Calculated properties

When Ge1 Mg1 Na2 Te4 (I-42m) is calculated with perturbation theory (r2SCAN), the high-frequency dielectric constant used as input to AMSET is 7.5.
When the neutral tin vacancy in η-AuSn<sub>4</sub> (Ccce) (Sn-rich) is calculated with DFT (r2SCAN), the E<sub>form</sub> is 0.3 eV.
We ran DFT (r2SCAN) on Br1 Er1 Mo1 O4 (P-1) (remark: 4f levels left out) and found that its E_above_hull is 0.0 meV atom⁻¹ and its theoretical density is 5.55 g/cm³.
We ran hybrid DFT (HSE06) on Cu7 Pd2 (11-20) (P-31m) (4.5 Å film) (remark: doubtful: it includes the strain energy of another functional's geometry) and found that its E<sub>surf</sub> is 1.4 J m⁻².
When Ba1 C2 Co2 (I4/mmm) is calculated with LAK, the density of states within about 0.2 eV of the Fermi energy is 0.279 states/eV per atom.
We ran DFT (r2SCAN) on Ge1 Ir2 Si1 (P2<sub>1</sub>/m) and found that its electronic density of states at the Fermi level N(E<sub>F</sub>) is 0.51 per eV per atom.
We ran DFT (r2SCAN) on Bi2 Li1 O6 Pd1 (R3) and found that its electron effective mass in the ab plane is 8.5 m₀ and its electron effective mass along c is 6.5 m₀.
We ran DFT (r2SCAN) on Ga1 Pd8 (I4/mmm) and found that its 4d-projected local density of states at the Fermi level per eV per palladium atom is 0.77, its 4s-projected local density of states at the Fermi level per eV per gallium atom is 0.099 and its 4p-projected local density of states at the Fermi level per eV per gallium atom is 0.15.
When a configurationally random alloy of CaSc<sub>1.75</sub>V<sub>0.25</sub>O<sub>4</sub> (P2<sub>1</sub>/c) is calculated with hybrid DFT (HSE06), the calculated electronic band gap is 3.0 eV.
When Fr2MnFe(CN)6 (Fm-3m) is calculated with DFT (r2SCAN), the density-of-states mass of conduction electrons is 9.2 m₀, the conduction band effective density of states N<sub>c</sub> at 300 K is 7e+20 per cm³, the separation between the lowest conduction band and the next one of the same spin is 0.00 eV, the separation between the spin-up and spin-down conduction band minima is 0.88 eV, the hole effective mass is 8.1 m₀ and the hole density-of-states effective mass is 15 m₀.
When BaCaBiF (P4/nmm) is calculated with hybrid DFT (HSE06), the calculated direct gap E<sub>g</sub>,dir is 1.699 eV.
We ran HSE06+BSE on Hf1 K1 O3 (C2/m) and found that its binding energy E<sub>bind</sub> of the lowest momentum-direct exciton is 2.578 eV, its lowest dipole-allowed exciton energy is 4.789 eV and its 589 nm refractive index with excitonic contributions included is 1.910.
We ran r2SCAN with spin–orbit coupling on Ca1 P6 Sr8 (R-3) (remark: The undoped crystal's own electrons and holes change the coefficient by 10 μV/K or more up to 10¹⁸ per cm³ at 900 K, and the second set's often at heavier doping and lower temperature too. Those values hang on the gap, and on giving electrons and holes the same relaxation time. r2SCAN usually makes a gap too narrow. HSE06 gives these bands a gap of 1.23 eV) and found that its intrinsic a-axis thermopower at 600 K is -516 μV/K, its intrinsic a-axis thermopower at 900 K is -383 μV/K, its intrinsic c-axis thermopower at 600 K is 284 μV/K and its intrinsic c-axis thermopower at 900 K is 169 μV/K.
When Na3Y3TeS8 (R-3m) is calculated with DFT (r2SCAN), the principal component of the electric field gradient at the tellurium site is -4.81 ×10²¹ V/m² and the EFG asymmetry parameter η at the Te site is 0.00.
When C1 Co1 O3 (Pnma) is calculated with r2SCAN+U, the cobalt 3d occupation number per atom is 7.2, the occupied Co 3d band center relative to the valence band maximum is -2.41 eV, the carbon 2p occupation number per atom is 1.4, the occupied C 2p band center relative to the valence band maximum is -6.87 eV, the oxygen 2p occupation number per atom is 4.9 and the occupied O 2p band center relative to the valence band maximum is -4.02 eV.
We ran DFT (r2SCAN) on CaTi2O4-type MgAl<sub>2</sub>O<sub>4</sub> and found that its elastic stiffness C11 is 514 GPa, its elastic stiffness C12 is 48.8 GPa, its elastic stiffness C13 is 91.6 GPa, its elastic stiffness C22 is 474 GPa, its elastic stiffness C23 is 134 GPa and its elastic stiffness C33 is 425 GPa.
When Ga3AlP4 (P-43m) is calculated with DFT (r2SCAN) (remark: signs depend on the cell's orientation), the linear electro-optic coefficient r<sub>41</sub> is -1.27 pm/V.
When Co2 Fe1 O4 (Imma) is calculated with DFT (r2SCAN), the energy by which the lowest altermagnetic ordering is favored over its best non-AM competitor is -52.4 meV per magnetic atom.
We ran r2SCAN with HSE06 band edges on interstitial Si in clinoenstatite (MgSiO3) (P21/c) (in the growth that favours it most) (remark: further charges may be stable) and found that its defect formation enthalpy with the Fermi energy at midgap is 4.55 eV.
We ran PBEsol+DMFT at 600 K with a fixed double counting on Se2 V3 (I4/mmm) and found that its percentage of magnetic-ion-derived states at the poorer edge of the DMFT gap E<sub>g</sub>, reported as 0 if E<sub>g</sub> is zero or set by a wide band is 0.00 %.
When C<sub>24</sub>H<sub>28</sub>N<sub>2</sub>O<sub>6</sub> (P-1) is calculated with r2SCAN+rVV10 shifted to the HSE06 gap, the n<sub>∞</sub> is 1.75, the high-frequency relative permittivity is 3.05, the refractive index at a wavelength of 589 nm is 1.79, the Δn(λ → ∞) is 0.317, the birefringence Δn at 589 nm is 0.354 and the Abbe number (ν<sub>d</sub>) is 21.
When N1 Si3 Ta5 (P6<sub>3</sub>/mcm) is calculated with DFT (r2SCAN), the ΔE<sub>f</sub> is -0.8 eV atom⁻¹.
We ran DFT (r2SCAN) on K1 O8 P2 Ru1 (P-1) and found that its b-axis electron effective mass is 1.7 m₀.
When Li1 S7 Si1 Y3 (P6<sub>3</sub>) is calculated with DFT (r2SCAN), the principal component of the electric field gradient at the lithium site is 0.00 ×10²¹ V/m², the principal component of the electric field gradient at the yttrium site is -6.02 ×10²¹ V/m², the EFG asymmetry parameter η at the Y site is 0.56, the principal component of the electric field gradient at the silicon site is -0.78 ×10²¹ V/m² and the EFG asymmetry parameter η at the Si site is 0.00.
We ran DFT (r2SCAN) on In1 Mg2 N1 (P6<sub>3</sub>/mmc) and found that its plasma frequency is 4.88 eV, its Fermi velocity v<sub>F</sub> (rms) is 7.75 ×10⁵ m/s, its ρ·λ is 18.7 ×10⁻¹⁶ Ω m², its plasma frequency along the direction where it is lowest is 2.03 eV, its ω<sub>p</sub>,max is 5.80 eV and its ρ<sub>0λ</sub> along the best axis is 14.1 ×10⁻¹⁶ Ω m².
We ran DFT (r2SCAN) on the neutral indium vacancy in In2 Pt3 (P6<sub>3</sub>/mmc) (site 2b at 0 0 0.25, In-rich) and found that its defect formation energy without geometry optimisation is 3.17 eV and its variation of the total magnetic moment is 0.0 μ_B.
When Hf1 Mn1 Ru2 (P4/mmm) is calculated with DFT (r2SCAN), the 5d-projected local density of states at the Fermi level per eV per hafnium atom is 0.20, the 3d-projected local density of states at the Fermi level per eV per manganese atom is 0.26 and the 4d-projected local density of states at the Fermi level per eV per ruthenium atom is 0.50.
When Mg1 Pt6 Sb1 (Fm-3m) is calculated with DFT (r2SCAN), the unscreened intraband plasma energy is 4.04 eV, the solar-weighted absorptance of an optically thick sample is 43 %, the T<sub>lum</sub> (film thickness 10 nm) is 14 % and the mean ε2 over 800–2500 nm (interband only, no Drude term) is 29.
We ran r2SCAN+U on BaMo(PO4)2 (P-1) and found that its band gap pressure coefficient is 26.4 meV/GPa, its calculated dE_g/d ln V is -1.48 eV, its calculated rate of change of the minimum vertical gap with the natural logarithm of volume is -1.59 eV, its relative change in magnetic moment per unit volumetric strain, (dM/M)/(dV/V) is 0.04 and its bulk modulus under hydrostatic loading is 56.1 GPa.
We ran DFT (r2SCAN) on Al4 Ga1 Rh1 (I4<sub>1</sub>/amd) and found that its small-sphere absorption in water over the 400–700 nm range is 15 μm²/μm³ and its small-sphere absorption in water over the 700–1350 nm range is 6.6 μm²/μm³.
When Cu4 Te4 Zr1 (I-42m) is calculated with DFT (r2SCAN) (remark: signs depend on the cell's orientation), the second-harmonic generation coefficient d14 is -84.8 pm/V.
We ran hybrid DFT (HSE06) on Ag1 Al1 Sn1 Te4 (I-4) and found that its calculated electronic band gap is 1.2 eV.